Simulation summary

[GGA-PBEsol] TiOsFeAl (space group F-43m), +3.6% biaxial strain in the (001) plane, other dimensions held: net magnetic moment μ = 0.2 μB/atom
[r²SCAN+U] NaNiCo3O8 (space group C2/m): E_f = -1.1 eV/atom
[r²SCAN] Cu₃MgScSe₄ (space group P-43m, #215): number of electrons in occupied 3d states per Cu atom = 9.8, occupied Cu 3d band centre relative to the VBM = -1.72 eV, number of electrons in occupied 3d states per Sc atom = 2.0, number of electrons in occupied 4p states per Se atom = 5.0, occupied Se 4p band centre relative to the VBM = -3.42 eV
[r²SCAN] AgMg₂InS₄ (space group I-42m, #121) (remark: signs depend on the cell's orientation): second-order non-linear optical coefficient d14 = -4.49 pm/V
[r²SCAN] La₂Ni₄CuSi₃ (space group P-4m2, #115), -1.5% biaxial strain in the (110) plane: density of states within about 0.2 eV of the Fermi energy = 0.625 states/eV per atom, ΔE vs. the undeformed cell = 2.102 meV/atom, average in-plane stress (tensile positive) = -1.671 GPa
[HSE06+D3] TlBi₅B₁₀O₂₄ (space group Pc, #7): E_f = -2.0 eV/atom
[r²SCAN+U] Cs₄PbNp₃O₁₂ (space group Im-3m, #229): mean net atomic charge of Cs from Bader analysis = 0.85 e, mean net atomic charge of Pb from Bader analysis = 1.49 e, mean net atomic charge of Np from Bader analysis = 2.81 e, mean net atomic charge of O from Bader analysis = -1.11 e
[r²SCAN] monazite-type BiPO₄ (space group P2₁/c, #14): elongation of the Wulff shape = 1.358, equilibrium crystal shape (ECS) flatness = 1.24, fraction of the Wulff shape covered by the predominant {hkl} family = 27 %, Wulff-averaged surface energy = 0.51 J/m2, formation energy E_f of 5 nm NPs = -2.035 eV/atom